{"compound": "MgAl₂(PO₄)₂(OH)₂·8H₂O", "space_group": "#2", "method": "r2SCAN", "band gap pressure coefficient [meV/GPa]": 117, "theoretical hydrostatic deformation potential of the gap (dE_g/dlnV) [eV]": -7.18, "theoretical dE_g^dir/d ln V [eV]": -7.42, "bulk modulus [GPa]": 61.5}
{"compound": "ZrSiSe₀.₇₅S₀.₂₅", "space_group": "#129", "system": "configurationally random alloy", "method": "r2SCAN", "heat of mixing [meV/atom]": 6.3, "symmetric Margules parameter W [eV per shared site]": 0.100, "density [g cm⁻³]": 5.63, "relative volume of mixing ΔV_mix/V_Vegard [%]": -0.2}
{"compound": "SrGe3S4", "space_group": "Pm", "system": "at 600 K", "method": "r2SCAN", "50% thermal conductivity accumulation frequency at 100 nm grain size [cm^-1]": 60, "90% thermal conductivity accumulation frequency at 100 nm grain size [cm^-1]": 150}
{"compound": "Pb2CrF7", "space_group": "P21/c", "method": "r2SCAN+U shifted to the HSE06 gap", "n(589 nm) at 38° from c": 1.73, "refractive index along the b axis at 589 nm": 1.75, "principal refractive index at 589 nm (39° from a)": 1.75}